Simulation summary

1. Ba2Sr4Sb3F2 (space group I4/mmm): r2SCAN+rVV10 net moment 0.00 μB/formula unit